With DFT (r2SCAN), we obtain for a random substitutional alloy of In₂O₂.₈₁₂Se₀.₁₈₈ (Ia-3, no. 206) a formation energy from the elements of -1.68 eV per atom.

Calculations on Cu3Mo2O9 (P-1) with vdW-DF-cx (remark: doubtful: it includes the strain energy of another functional's geometry) yield a formation energy from the elements of -1.47 eV per atom.

With DFT (r2SCAN), we obtain for AcHgK₂F₈ (P-1, no. 2) a formation energy from the elements of -2.94 eV per atom.

With WC, we obtain for AgLiPd₂Zr₂ (Amm2, no. 38) a formation energy from the elements of -0.41 eV per atom.

With hybrid DFT (HSE06), we obtain for Co2Al2Pb (P-3m1) (remark: doubtful: it includes the strain energy of another functional's geometry) a formation energy from the elements of 0.16 eV per atom.

With r2SCAN+rVV10, we obtain for Mg₂RaSe₃ (Immm, no. 71) a formation energy from the elements of -1.73 eV per atom.

With TM, we obtain for Nb₂TaC₃ (P-62c, no. 190) a formation energy from the elements of -0.17 eV per atom.

With DFT (r2SCAN), we obtain for ZrW2 (Fd-3m) a formation energy from the elements of -0.14 eV per atom.